* B2 PbS: DFT (LDA) density of states within about 0.2 eV of the Fermi energy 0.380 states/eV per atom, average Fermi velocity 5.198 10⁵ m/s
* NiS6F2 (space group C2/m): r2SCAN+rVV10 Ni rms displacement from equilibrium along a, ⟨u_a²⟩^(1/2), at 298 K 0.112 Å, square root of the b-axis mean-square displacement of Ni at 298 K 0.124 Å, rms vibrational amplitude of nickel in the c direction at 298 K 0.158 Å, S rms displacement from equilibrium along a, ⟨u_a²⟩^(1/2), at 298 K 0.123 Å, square root of the b-axis mean-square displacement of S at 298 K 0.133 Å, rms vibrational amplitude of sulfur in the c direction at 298 K 0.151 Å
* Hg3Se2S (space group Cc): r2SCAN+rVV10 stiffness coefficient c44 11.0 GPa, stiffness coefficient c55 10.9 GPa, stiffness coefficient c66 15.6 GPa, stiffness coefficient c15 6.4 GPa, stiffness coefficient c25 -6.2 GPa, stiffness coefficient c35 -0.1 GPa
* TaV2N3 (space group R32, rhombohedral): hybrid DFT (HSE06) heat of formation -1.29 eV atom⁻¹
* PbPd8O2(Se2O5)7(SeO3) (space group P1, triclinic): HSE06+D3 largest atom-resolved magnetic moment 0.58 Bohr magnetons, magnetization 0.02 T
* Tl3Mn2ZrSe6 (space group C2/m, monoclinic): r2SCAN+rVV10 Tl 6s orbital occupancy per atom 1.8, occupied Tl 6s band center relative to the Fermi level -4.92 eV, Tl 6p orbital occupancy per atom 1.0, Mn 3d orbital occupancy per atom 5.3, occupied Mn 3d band center relative to the Fermi level -3.21 eV, Zr 4d orbital occupancy per atom 2.6
* TiCoSi (space group Pnma, orthorhombic), P at infinite dilution: DFT (r2SCAN) (remark: it replaces Si) enthalpy of solution at saturation 0.04 eV, change in volume on solute incorporation -2.6 Å³ per solute atom
* olivine Mg2SiO4: DFT (r2SCAN) fixed-lattice dE_CBM/dT at 300 K -0.29 meV/K, zero-point renormalization of the conduction band minimum at fixed lattice parameters -242 meV, CBM renormalization at 300 K without thermal expansion -283 meV
* MnSnSb2O8 (space group Cmmm, orthorhombic), neutral vacancy on the oxygen sublattice (V(O)): DFT (r2SCAN) change in net spin moment caused by a single vacancy 0.26 Bohr magnetons
* NbRhGe (space group F-43m, cubic), substitutional antimony on the germanium site (Sb(Ge)): DD-RSH-CAM (remark: further charges may be stable) (1+/0) level relative to the valence band maximum 1.06 eV, (1+/0) level's depth below the conduction band minimum 0.00 eV
* Sc4RhAu3 (space group Pmmm, orthorhombic): DFT (r2SCAN) volume 18.7 Å^3/atom
* Sr4PdO6 (space group R-3c, rhombohedral): DFT (r2SCAN) (remark: without LO-TO splitting) highest optical phonon frequency at Γ 533 1/cm
* MgHg2Te3 (space group Cc, monoclinic), vacancy on the tellurium sublattice (V(Te)), 4a (0.37, 0.08, 0.13): DD-RSH-CAM (remark: further charges may be stable) (2+/0) level relative to the valence band maximum 0.79 eV, (2+/0) level's depth below the conduction band minimum 0.56 eV
* Mg3Nb2O8 (space group C2/m, monoclinic), -1% uniaxial strain parallel to [100]: HSE06+BSE ground-state direct-exciton binding energy 1.687 eV, lowest bright exciton energy 4.707 eV, strong-absorption onset (α = 10 μm⁻¹) 5.257 eV, 589 nm reflectivity 10.69 %, refractive index n (λ = 589 nm) 1.972
* CaInSb (space group P63/mmc, hexagonal), P = 2 GPa: r2SCAN+SOC density of states within about 0.2 eV of the Fermi energy 0.449 states/eV per atom
* LaPd2In (space group P63/mmc, hexagonal): DFT (r2SCAN) superconducting critical temperature Tc at μ* = 0.10 0.35 K, superconducting critical temperature Tc at μ* = 0.16 0.00 K
* RbTlCu2Br4 (space group I222, orthorhombic): r2SCAN+rVV10 nearest-neighbour Cu–Br distance 2.26 Å, nearest-neighbour Tl–Br distance 3.30 Å, nearest-neighbour Rb–Br distance 3.36 Å
* TiPtS2Te2 (space group P2/m, monoclinic): hybrid DFT (HSE06) calculated energy gap 0.00 eV
* amorphous Ta0.6Al0.24Ge0.16Ox: r2SCAN+rVV10 (remark: a learned potential made the glass) density d 6.34 g/cm³
* Ga(010)/baddeleyite-structured ZrO2(001): r2SCAN+rVV10 (remark: this method failed a lab check: a work of adhesion's change between two substrates) work of separation W_sep 0.91 J/m², work of adhesion (capped at twice the metal surface energy) 0.91 J/m², Young–Dupré contact angle 108 degrees
* ErSi/Si(110) metal-semiconductor junction, with segregated Ga: DFT (r2SCAN) γ_int 0.95 J/m²
* rutile NiF2 (space group P42/mnm, tetragonal): r2SCAN+U largest on-site spin moment (sphere-integrated) 1.75 Bohr magnetons, mean spin-splitting energy over the uppermost 1 eV of the occupied bands 0.050 eV, average spin splitting within 1 eV above the conduction band minimum 0.040 eV, energy of the lowest competing magnetic order relative to the lowest altermagnetic order 4.4 meV per magnetic atom [expt.: ordered moment 2 μB (rutile, for Ni)]
* Fe9Sn (space group P4/mmm, tetragonal): DFT (r2SCAN) (remark: the magnetic order is undecided) largest atom-resolved magnetic moment 2.91 Bohr magnetons, magnetization 2.20 T, magnitude of the spin polarisation P at the Fermi energy 50 %, magnetic energy difference ΔE = E_other − EFM (lowest-energy other order) 2 meV per magnetic atom
* GaVF6 (space group R-3, rhombohedral), T = 600 K: r2SCAN+U cutoff frequency for 50% of the phonon heat transport 81 1/cm, cutoff frequency for 90% of the phonon heat transport 308 1/cm